First-principles data

r²SCAN+U run on CaTi4O8 [P-1] finished: ΔHf = -3.23 eV/atom
rev-vdW-DF2 run on Ba2P [Fm-3m, #225] finished: ΔHf = -0.89 eV/atom
r²SCAN run on BaClF5 [I4/mcm] finished: ΔHf = -2.13 eV/atom
r²SCAN run on MgScNpO6 [P-31c, #163] finished: ΔHf = -3.00 eV/atom
r²SCAN run on CsMg3ZnPAs2 [Pmm2, #25] finished: ΔHf = -0.73 eV/atom
r²SCAN+rVV10 run on CoTh4Se2S [P2/m, #10] finished: ΔHf = -1.47 eV/atom
r²SCAN run on LiAg2PS4 [I-4, #82] finished: ΔHf = -0.53 eV/atom
r²SCAN run on Al0.969B0.031As [F-43m], random alloy finished: ΔHf = -0.59 eV/atom